When SnCdGe₂P₄ (I4̄) (with the lattice vectors of CdZnGe₂P₄) is calculated with HLE17, the near-Fermi-level density of states (DOS, window half-width ≈ 0.2 eV) is 0.525 states/eV per atom. We ran r2SCAN on TiP2O7 (P21/c) and found that its occupation n_3d per Ti atom is 1.9, its occupied Ti 3d band centre relative to the VBM is -3.83 eV, its occupation n_3p per P atom is 1.0, its occupied P 3p band centre relative to the VBM is -5.26 eV, its occupation n_2p per O atom is 5.0 and its occupied O 2p band centre relative to the VBM is -2.84 eV. We ran r2SCAN on La₆Si₂N (P2₁/c) and found that its density is 5.67 g/cm³. When GaMg₂CuS₄ (I4̄2m) is calculated with r2SCAN, the occupation n_3d per Cu atom is 9.8, the occupied Cu 3d band centre relative to the VBM is -0.95 eV, the occupation n_4s per Ga atom is 1.0, the occupied Ga 4s band centre relative to the VBM is -8.34 eV, the occupation n_4p per Ga atom is 1.7 and the occupation n_3p per S atom is 5.1.